First-principles data

Cs3Al2H9 (cesium aluminum hydride) [P6_3/mmc, hexagonal] was studied in DFT-r2SCAN, where its volume of the unit cell equals 502.9 Å³, its number of formula units Z equals 2 and its volume per atom equals 17.96 Å³.
Within DFT-HSE06, CaGa2As2O7 [R32, rhombohedral] is found to have a unit cell volume (hexagonal axes) of 553.0 Å³ and a number of atoms in the cell of 36.